Formula  Symmetry  Method  Result
AlV<sub>3</sub>O<sub>6</sub>F<sub>2</sub>  Pmma, No. 51  r²SCAN+U  theoretical band gap 0.58 eV
K2La2IrO7  R-3c  r²SCAN  mean electron effective mass 7.80 m_e
ScCr<sub>2</sub>Ga<sub>4</sub>  I4/mmm, No. 139  r²SCAN with spin–orbit coupling  magnetic anisotropy constant -0.71 MJ/m³; magnetic anisotropy energy -0.24 meV per magnetic atom
CoCr(BO3)2  R-3  r²SCAN+U  electron mass (in the ab plane) 3.3 m_e; electron mass (along c) 2.4 m_e